BaLaSe2F in P4/nmm, tetragonal
functional: HSE06
unit cell volume (Z = 2): 285.1 Å³

AuGaO2 in R-3m, rhombohedral
functional: r²SCAN
conventional cell volume (hexagonal axes): 145.0 Å³
number of formula units Z: 3

Pd2Ni2AsP in P4mm
functional: PBEsol
volume of the unit cell: 78.92 Å³
number of atoms in the cell: 6
volume per atom: 13.15 Å³

Ba2PtAl in R3m, rhombohedral
functional: rev-vdW-DF2
volume of the unit cell (hexagonal axes): 451.0 Å³
number of formula units Z: 3

YSc3Cu4Si4 in C2/m, monoclinic
functional: BEEF-vdW
unit cell volume (Z = 2): 401.6 Å³

CaTiIrAl in P4/nmm, tetragonal
functional: SCAN+rVV10
cell volume V (Z = 2): 135.3 Å³

FeAlCrO4 in P4122, tetragonal
functional: r²SCAN
cell volume V: 280.3 Å³
number of atoms in the cell: 28
volume per atom: 10.01 Å³

TaNbCl8 in C2, monoclinic
functional: LDA
conventional cell volume: 447.9 Å³
number of formula units Z: 2

perovskite CaNbO3
functional: r²SCAN
cell volume: 244.6 Å³
number of formula units Z: 4
volume per atom: 12.23 Å³

NiAs-type VS in P63/mmc, hexagonal
functional: SCAN
cell volume V: 52.61 Å³
number of atoms in the cell: 4
volume per atom: 13.15 Å³

LaAu3Cu2 in P6/mmm, hexagonal
functional: SG4
unit cell volume: 109.6 Å³
number of formula units Z: 1

PbSiN2 in I-42d, tetragonal
functional: LAK
unit cell volume: 222.8 Å³
number of formula units Z: 4

Pt in Fm-3m
functional: LDA
unit cell volume (4 atoms): 58.83 Å³
volume per atom: 14.71 Å³

CuAg2TeS3I in Cm, monoclinic
functional: PET-MAD-S 1.6 (machine-learned potential)
conventional cell volume: 397.5 Å³
number of atoms in the cell: 16

Li3AuS2 in P42/mcm
functional: r2SCAN+rVV10
unit-cell volume (12 atoms): 206.6 Å³

RbCuF6 in R-3, rhombohedral
functional: r²SCAN
remark: doubtful: two programs disagree under PBEsol
volume of the unit cell (hexagonal axes): 351.3 Å³
number of atoms in the cell: 24

MgScSe2I in I-4m2, tetragonal
functional: LDA
unit-cell volume: 280.3 Å³
number of formula units Z: 2

DyBO3 in Ama2, orthorhombic
functional: r2SCAN+rVV10
cell volume V (20 atoms): 232.0 Å³
volume per atom: 11.60 Å³

NaLi2Ga in Fm-3m, cubic
functional: r²SCAN
conventional cell volume: 304.8 Å³
number of atoms in the cell: 16

Ti2W in Cmcm
functional: r2SCAN+SOC
unit cell volume (12 atoms): 197.6 Å³

Ga2SbN2As in P3m1
functional: PET-MAD-S 1.6 (machine-learned potential)
unit cell volume: 103.9 Å³
number of atoms in the cell: 6
volume per atom: 17.31 Å³

Ta4Co5Si3 in Amm2
functional: r²SCAN
cell volume: 302.9 Å³
number of atoms in the cell: 24

ScGaN2 in I41/amd
functional: MACE-MPA-0 (machine-learned potential)
unit-cell volume: 170.6 Å³
number of atoms in the cell: 16

Sn2SO5 in P-421c, tetragonal
functional: r²SCAN
unit cell volume: 1081 Å³
number of atoms in the cell: 64